r2SCAN run on MgZnZr in P4mm finished: n(Zr 4d) per atom summed over filled states = 3.6, EF-referenced center of mass of the occupied Zr 4d partial DOS = -1.45 eV, n(Zn 3d) per atom summed over filled states = 9.9, EF-referenced center of mass of the occupied Zn 3d partial DOS = -7.28 eV
r2SCAN+U run on Tl2MnF6 in Fm-3m finished: n(F 2p) per atom summed over filled states = 5.5, DOS-weighted average of E − E_VBM over occupied F 2p states = -2.86 eV
r2SCAN+rVV10 run on SbSe3Sn in R3m finished: n(Sn 5s) per atom summed over filled states = 1.6, EF-referenced center of mass of the occupied Sn 5s partial DOS = -6.57 eV, n(Sn 5p) per atom summed over filled states = 1.9, n(Sb 5s) per atom summed over filled states = 1.9, EF-referenced center of mass of the occupied Sb 5s partial DOS = -8.80 eV, n(Sb 5p) per atom summed over filled states = 2.5
r2SCAN run on Ba2C2F3GdO6 in Pbcn finished: n(Ba 5p) per atom summed over filled states = 5.9, DOS-weighted average of E − E_VBM over occupied Ba 5p states = -10.27 eV, n(Gd 5d) per atom summed over filled states = 1.1, DOS-weighted average of E − E_VBM over occupied Gd 5d states = -3.51 eV, n(Gd 4f) per atom summed over filled states = 7.1, DOS-weighted average of E − E_VBM over occupied Gd 4f states = -2.29 eV